DFT results

[r2SCAN meta-GGA] Pr5Ru19P12 [No. 189]: unscreened plasma frequency = 1.96 eV, Fermi-surface rms average of vF = 2.28 ×10⁵ m/s, ρλ = 31.0 ×10⁻¹⁶ Ω m², minimum plasma energy ħω_p = 1.20 eV, highest plasma frequency ωp in any direction = 2.94 eV, resistivity–mean free path product along the best axis = 14.2 ×10⁻¹⁶ Ω m²
[r2SCAN meta-GGA] RaAgF4 [No. 140]: E above hull = 8 meV/atom, cohesion energy = 4.01 eV atom⁻¹, ρ = 6.00 g/cc, ΔEf with SOC = -2.706 eV atom⁻¹
[r2SCAN meta-GGA] Ca2Pd6Ge [No. 166]: shear elastic modulus = 34.1 GPa, Young's modulus E = 93.0 GPa, Poisson's ratio (μ) = 0.37, ρ = 8.13 g/cc, K = 116 GPa, universal anisotropy index A^U = 0.31
[r2SCAN+rVV10] CdH2SBr2 [No. 36]: mean atoms-in-molecules (AIM) charge on Cd = 1.03 e, mean atoms-in-molecules (AIM) charge on H = 0.09 e, mean atoms-in-molecules (AIM) charge on S = -0.06 e, mean atoms-in-molecules (AIM) charge on Br = -0.57 e
[MACE-MPA-0 (machine-learned potential)] TiOs2Ge [No. 225]: lowest q = 0 optical phonon frequency ν_opt (minus sign if imaginary) = 171.1 cm-1
[r2SCAN meta-GGA] KCaP [No. 129]: mean atomic volume = 27.0 Å³ per atom
[r2SCAN meta-GGA] Zr3Ni6As5 [No. 59]: As 4p orbital occupancy per atom = 3.8, band center ε_4p − EF of occupied As states = -4.90 eV
[r2SCAN+U] LiMn4O8 [P212121], at 300 K: third-order anharmonic force in classically sampled thermal configurations as a percent of the harmonic force = 14, percent 4-phonon contribution to τ⁻¹ of heat-carrying phonons = 2, percentage contribution of tunneling to thermal conductivity = 4